DFT results

cubic ZnSe, interstitial hydrogen by HSE → net spin moment at charge +1 0 μB, net spin moment at charge -1 0 μB
scheelite SrWO4 (space group I41/a), O vacancy by r2SCAN with HSE06 band edges (remark: further charges may be stable) → zero-phonon line for hole capture in charge state 0 3.45 eV, Franck–Condon shift for hole capture at charge 0 0.95 eV, mean phonon energy ħω for hole capture at q = 0 43 meV, lower limit on the Huang–Rhys factor for hole capture by a center of charge 0 22.3, classical activation energy for non-radiative capture of a hole by the defect with charge 0 1.64 eV, emission maximum assuming radiative hole capture by a center of charge 0 2.50 eV
TiVN2 (space group R-3m) by MACE-MPA-0 (machine-learned potential) → mean atomic volume 9 Å³/atom
Ni5Zn2Ga (space group I4/mmm) by r²SCAN → spectral width of the indefinite-permittivity range 0.00 eV, ⟨ε_2^inter⟩ (800–2500 nm) 48